First-principles data

## Dy2MgS4 [Cmc21]
PBEsol results
remark: 4f moments left out
magnetic moment: 0.00 μB/formula unit